Simulation summary

Within HSE06 with spin–orbit coupling, p-type conduction in Sr3Ga2O6 (I4/mmm) is found to have a Seebeck coefficient at 600 K (doping 1e+18 per cm³) of 658 μV/K, a Seebeck coefficient at 600 K (doping 1e+19 per cm³) of 460 μV/K, a Seebeck coefficient at 600 K (doping 1e+20 per cm³) of 269 μV/K and a Seebeck coefficient at 600 K (doping 1e+21 per cm³) of 125 μV/K.

Within r²SCAN, a (100)-oriented surface of La2ZnGa10 (I4/mmm) (terminated by La2ZnGa10 over La2ZnGa10) is found to have an outer atoms move out from slab middle (La) of -0.27 Å and an outer atoms move out from slab middle (Zn) of 0.13 Å.

Within r²SCAN, Co2GaSn (Fm-3m) is found to have a bulk modulus of 159 GPa.

HfRuI6 (P-31m) was studied in PET-MAD-S 1.6+D3(BJ) (machine-learned potential), where its bulk modulus equals 16 GPa.

SrCu4F12 (Im-3) was studied in r²SCAN, where its log moment slope with log volume equals -0.56 and its hydrostatic bulk modulus equals 42.2 GPa.

K2TlVO4 (Pmmn) was studied in r²SCAN, where its energy above hull equals 0.0 meV/atom, its cohesive energy equals 4.62 eV/atom, its density equals 4.49 g/cm³ and its formation energy with spin-orbit coupling equals -2.128 eV/atom.

Within r2SCAN shifted to the HSE06 gap with spin–orbit coupling, CuAlAt4 (I-4) is found to have a refractive index at 589 nm (across c) of 2.64 and a refractive index at 589 nm (along c) of 2.71.

Sc4Co2Ag (R-3m) was studied in r²SCAN, where its shear modulus equals 32.4 GPa, its Young's modulus equals 85.2 GPa, its Poisson ratio equals 0.31, its density equals 5.23 g/cm³, its hydrostatic bulk modulus equals 76.6 GPa and its universal anisotropy index equals 1.1.

Within r²SCAN, BaAuAl (P213) is found to have a unscreened plasma energy of free electrons of 1.92 eV, a lowest plasmon of 9.36 eV, a plasmonic quality −ε1/ε2 at 633 nm of 0.10, a sunlight absorbed by an opaque piece of 45 %, a daylight through a 10 nm film of 27 % and a mean interband ε2 from 800 to 2500 nm of 29.

KYO2 (R-3m) was studied in r²SCAN, where its bulk over shear modulus equals 1.62, its longitudinal sound speed equals 6.25 km/s, its transverse sound speed equals 3.64 km/s, its mean sound speed equals 4.04 km/s, its Debye temperature equals 477 K and its minimum lattice thermal conductivity equals 1.2 W/(m K).

a bilayer with Bi2Te3 on top of MoSSe was studied in r2SCAN+rVV10, where its binding energy equals 15.34 meV/Å² and its spacing equals 3.592 Å.

K2TiTeO6 (P-31c) was studied in r2SCAN+rVV10, where its formation energy equals -2.16 eV per atom.

Within r²SCAN, Sr3Cu2Ga7 (R-3m) is found to have a nearest neighbours (Cu–Ga) of 2.52 Å, a nearest neighbours (Ga–Ga) of 2.76 Å, a nearest neighbours (Sr–Cu) of 3.27 Å and a nearest neighbours (Sr–Ga) of 3.32 Å.

Within r2SCAN with spin–orbit coupling, Na2CuAs (Cmcm) (remark: The undoped crystal's own electrons and holes change the coefficient by 10 μV/K or more up to 10¹⁹ per cm³ at 900 K, and the second set's often at heavier doping and lower temperature too. Those values hang on the gap, and on giving electrons and holes the same relaxation time. r2SCAN usually makes a gap too narrow. HSE06 gives these bands a gap of 1.27 eV) is found to have a undoped Seebeck coefficient (a, 600 K) of -287 μV/K, a undoped Seebeck coefficient (a, 900 K) of -299 μV/K, a undoped Seebeck coefficient (b, 600 K) of -470 μV/K, a undoped Seebeck coefficient (b, 900 K) of -376 μV/K, a undoped Seebeck coefficient (c, 600 K) of -294 μV/K and a undoped Seebeck coefficient (c, 900 K) of -218 μV/K.

SrCaPdGa (Amm2) was studied in SCAN, where its density of states within about 0.2 eV of the Fermi level equals 0.551 states/eV per atom and its mean Fermi velocity equals 5.052 10⁵ m/s.

Within r2SCAN+rVV10, MgSb2Se4 (C2/m) is found to have an energy above hull of 9 meV/atom, a cohesive energy of 3.22 eV/atom, a density of 4.88 g/cm³ and a formation energy with spin-orbit coupling of -0.611 eV/atom.